First-principles data

When holes in zinc-blende HgSe (F-43m) is calculated with r²SCAN with spin–orbit coupling (remark: The undoped crystal's own electrons and holes change the coefficient by 10 μV/K or more up to 10¹⁹ per cm³ at 300 K, up to 10²⁰ at 600 K and up to 10²⁰ at 900 K, and the second set's often at heavier doping and lower temperature too. Those values, of which some even have their sign reversed, hang on the overlap, and on giving electrons and holes the same relaxation time. r2SCAN can close a real gap. HSE06 gives these bands no gap), the Seebeck coefficient at 300 K (doping 1e+18 per cm³) is -37 μV/K, the Seebeck coefficient at 300 K (doping 1e+19 per cm³) is 83 μV/K, the Seebeck coefficient at 300 K (doping 1e+20 per cm³) is 117 μV/K and the Seebeck coefficient at 300 K (doping 1e+21 per cm³) is 48 μV/K.
When holes in Ba₄Bi₂O₉ (P-1) is calculated with r²SCAN with spin–orbit coupling (remark: The undoped crystal's own electrons and holes change the coefficient by 10 μV/K or more up to 10¹⁸ per cm³ at 900 K, and the second set's often at heavier doping and lower temperature too. Those values hang on the gap, and on giving electrons and holes the same relaxation time. r2SCAN usually makes a gap too narrow; The holes are so heavy that they may hop rather than move in bands, which the calculation assumes), the Seebeck coefficient at 300 K (doping 1e+18 per cm³) is 702 μV/K, the Seebeck coefficient at 300 K (doping 1e+19 per cm³) is 503 μV/K, the Seebeck coefficient at 300 K (doping 1e+20 per cm³) is 304 μV/K and the Seebeck coefficient at 300 K (doping 1e+21 per cm³) is 95 μV/K.
We ran r²SCAN with spin–orbit coupling on electrons as charge carriers in GeAs₄Te₇ (P-3m1) (remark: The undoped crystal's own electrons and holes change the coefficient by 10 μV/K or more up to 10¹⁸ per cm³ at 300 K, up to 10¹⁹ at 600 K and up to 10²⁰ at 900 K, and the second set's often at heavier doping and lower temperature too. Those values, of which some even have their sign reversed, hang on the gap, and on giving electrons and holes the same relaxation time. r2SCAN usually makes a gap too narrow) and found that its Seebeck coefficient at 300 K (doping 1e+18 per cm³) is -177 μV/K, its Seebeck coefficient at 300 K (doping 1e+19 per cm³) is -154 μV/K and its Seebeck coefficient at 300 K (doping 1e+20 per cm³) is -113 μV/K.
When electrons as charge carriers in BaSn(BO₃)₂ (R-3) is calculated with r²SCAN with spin–orbit coupling, the Seebeck coefficient at 300 K (doping 1e+18 per cm³) is -451 μV/K, the Seebeck coefficient at 300 K (doping 1e+19 per cm³) is -257 μV/K, the Seebeck coefficient at 300 K (doping 1e+20 per cm³) is -98 μV/K and the Seebeck coefficient at 300 K (doping 1e+21 per cm³) is -31 μV/K.
When holes in MoCr2Si6 (C222) is calculated with r²SCAN with spin–orbit coupling (remark: The undoped crystal's own electrons and holes change the coefficient by 10 μV/K or more up to 10¹⁹ per cm³ at 600 K and up to 10²⁰ at 900 K, and the second set's often at heavier doping and lower temperature too. Those values hang on the gap, and on giving electrons and holes the same relaxation time. HSE06 gives these bands a gap of 1.10 eV), the Seebeck coefficient at 300 K (doping 1e+18 per cm³) is 533 μV/K, the Seebeck coefficient at 300 K (doping 1e+19 per cm³) is 338 μV/K, the Seebeck coefficient at 300 K (doping 1e+20 per cm³) is 162 μV/K and the Seebeck coefficient at 300 K (doping 1e+21 per cm³) is 71 μV/K.
When electrons as charge carriers in Zn₂VO₃(PO₄) (Cm) is calculated with r²SCAN with spin–orbit coupling (remark: The electrons are so heavy that they may hop rather than move in bands, which the calculation assumes), the Seebeck coefficient at 300 K (doping 1e+18 per cm³) is -730 μV/K, the Seebeck coefficient at 300 K (doping 1e+19 per cm³) is -532 μV/K, the Seebeck coefficient at 300 K (doping 1e+20 per cm³) is -334 μV/K and the Seebeck coefficient at 300 K (doping 1e+21 per cm³) is -151 μV/K.
We ran r²SCAN with spin–orbit coupling on electrons as charge carriers in Sr(OH)₂·H₂O (Pmc2₁) and found that its Seebeck coefficient at 300 K (doping 1e+18 per cm³) is -405 μV/K, its Seebeck coefficient at 300 K (doping 1e+19 per cm³) is -214 μV/K and its Seebeck coefficient at 300 K (doping 1e+20 per cm³) is -69 μV/K.
When electrons as charge carriers in Ba₃V₂Se₈ (R-3m) is calculated with r²SCAN with spin–orbit coupling (remark: The undoped crystal's own electrons and holes change the coefficient by 10 μV/K or more up to 10¹⁹ per cm³ at 900 K, and the second set's often at heavier doping and lower temperature too. Those values, of which some even have their sign reversed, hang on the gap, and on giving electrons and holes the same relaxation time. r2SCAN usually makes a gap too narrow. HSE06 gives these bands a gap of 1.50 eV), the Seebeck coefficient at 300 K (doping 1e+18 per cm³) is -692 μV/K, the Seebeck coefficient at 300 K (doping 1e+19 per cm³) is -494 μV/K, the Seebeck coefficient at 300 K (doping 1e+20 per cm³) is -296 μV/K and the Seebeck coefficient at 300 K (doping 1e+21 per cm³) is -103 μV/K.